Simulation summary

[r2SCAN+rVV10] cubic Br₆KLuRb₂ (space group Fm3̄m): energy above hull = 58 meV/atom, cohesive energy = 3.61 eV/atom, density = 3.79 g/cm³
[r2SCAN+U] monoclinic Cl₂Cu₂O₆SrTe₂ (space group P2₁): energy above hull = 0.0 meV/atom, density = 4.87 g/cm³, formation energy with spin-orbit coupling = -1.473 eV/atom
[DFT-r2SCAN] monoclinic Mg₃Nb₂O₈ (space group C2/m): energy above hull = 47 meV/atom, cohesive energy = 6.08 eV/atom, density = 4.19 g/cm³
[DFT-r2SCAN] monoclinic Cu₄Gd₄K₂S₉ (space group C2/m): energy above hull = 7 meV/atom, cohesive energy = 4.78 eV/atom, density = 5.04 g/cm³
[DFT-r2SCAN] hexagonal Mg₈N₆Zn (space group P6₃/mcm): energy above hull = 51 meV/atom, cohesive energy = 3.71 eV/atom, density = 3.07 g/cm³
[r2SCAN+rVV10] triclinic C₁₇H₁₃F₃N₂O₃S (space group P1̄): energy above hull = 394 meV/atom, cohesive energy = 4.97 eV/atom, density = 1.52 g/cm³
[r2SCAN+U] monoclinic Co₂O₆Sr₃ (space group C2/c): energy above hull = 0.0 meV/atom, density = 5.69 g/cm³
[DFT-r2SCAN] K2CuPt2O6 (space group C2/m): energy above hull = 0.0 meV/atom, cohesive energy = 4.13 eV/atom, density = 6.83 g/cm³, formation energy with spin-orbit coupling = -1.053 eV/atom
[r2SCAN+rVV10] orthorhombic C₃H₉N₃O₂ (space group P2₁2₁2₁): energy above hull = 83 meV/atom, cohesive energy = 4.25 eV/atom, density = 1.48 g/cm³
[r2SCAN+U] rhombohedral CoF₈Na₃Tl₃ (space group R3̄m): energy above hull = 55 meV/atom, density = 5.95 g/cm³, formation energy with spin-orbit coupling = -2.336 eV/atom
[r2SCAN+rVV10] trigonal ordered Rb₀.₅Na₀.₅AgSe (space group P3̄m1): energy above hull = 21 meV/atom, cohesive energy = 3.04 eV/atom, density = 5.38 g/cm³
[r2SCAN+rVV10] cubic Br₆CuFr₂Y (space group Fm3̄m): energy above hull = 27 meV/atom, density = 5.49 g/cm³, formation energy with spin-orbit coupling = -1.751 eV/atom
[DFT-r2SCAN] Sr5Ca2Mg (space group Pbam): energy above hull = 68 meV/atom, cohesive energy = 1.82 eV/atom, density = 2.33 g/cm³
[r2SCAN+rVV10] monoclinic LiO₂PbRb (space group C2/m): energy above hull = 26 meV/atom, cohesive energy = 3.82 eV/atom, density = 5.76 g/cm³, formation energy with spin-orbit coupling = -1.539 eV/atom
[r2SCAN+U] tetragonal F₆NaNiRb₂ (space group I4/mmm): energy above hull = 0.0 meV/atom
[r2SCAN+rVV10] tetragonal BaPaS₄Tl (space group I4mm): energy above hull = 47 meV/atom, cohesive energy = 5.08 eV/atom, density = 5.44 g/cm³, formation energy with spin-orbit coupling = -1.675 eV/atom
[DFT-r2SCAN] tetragonal BaNa₂Np₂O₇ (space group I4/mmm): energy above hull = 47 meV/atom, cohesive energy = 5.71 eV/atom, density = 6.83 g/cm³, formation energy with spin-orbit coupling = -3.000 eV/atom
[DFT-r2SCAN] K2AgP4O12 (space group Cc): energy above hull = 0.0 meV/atom, cohesive energy = 4.91 eV/atom, density = 3.04 g/cm³
[DFT-r2SCAN] orthorhombic B₃F₃Li₂O₄ (space group P2₁2₁2₁): energy above hull = 0.0 meV/atom, cohesive energy = 5.81 eV/atom, density = 2.13 g/cm³
[DFT-r2SCAN] monoclinic tristrontium uranate (Sr₃UO₆) (space group P2₁/c): energy above hull = 6 meV/atom, cohesive energy = 6.14 eV/atom, density = 6.13 g/cm³, formation energy with spin-orbit coupling = -3.375 eV/atom [expt.: Sr3UO6 (P21): formation enthalpy -760.2 kcal/mol (298 K, solution calorimetry)]
[r2SCAN+rVV10] rhombohedral K₄PaSc₃Te₈ (space group R3̄m): energy above hull = 18 meV/atom, cohesive energy = 4.09 eV/atom, density = 4.85 g/cm³, formation energy with spin-orbit coupling = -1.379 eV/atom
[r2SCAN+rVV10] PtO2(O2) (space group C2/m): energy above hull = 55 meV/atom, cohesive energy = 3.88 eV/atom, density = 6.56 g/cm³, formation energy with spin-orbit coupling = -0.391 eV/atom
[r2SCAN+rVV10] NaCeP2Se6 (space group P21/c): energy above hull = 0.0 meV/atom, cohesive energy = 3.80 eV/atom, density = 4.60 g/cm³
[DFT-r2SCAN] tetragonal AgF₆LiZn (space group P4₂nm): energy above hull = 29 meV/atom, cohesive energy = 3.34 eV/atom, density = 4.62 g/cm³